First-principles data

Formula  Symmetry  Method  Plasma frequency [eV]  Rms Fermi velocity [×10⁵ m/s]  Resistivity times mean free path [×10⁻¹⁶ Ω m²]  Lowest plasma frequency [eV]  Highest plasma frequency [eV]  Resistivity times mean free path along best axis [×10⁻¹⁶ Ω m²]
monoclinic Hg3PaCl6  C2/m  r2SCAN+rVV10  2.98  13.9  76.4  0.12  5.16  25.5
monoclinic Sc6SbS5  C2/m  r2SCAN  3.64  4.50  17.7  3.08  3.92  15.9
orthorhombic CuAgAuZn2  Cmcm  r2SCAN  7.45  11.4  10.5  6.84  7.84  9.49
orthorhombic Ta3Nb2B6  Cmmm  r2SCAN  5.15  6.50  12.7  4.90  5.42  11.4
Y2ScMg8  C2/m  r2SCAN  3.02  3.92  23.0  2.71  3.22  20.7
monoclinic TiSeS  P2/m  r2SCAN+rVV10  1.11  3.30  149  0.44  1.38  107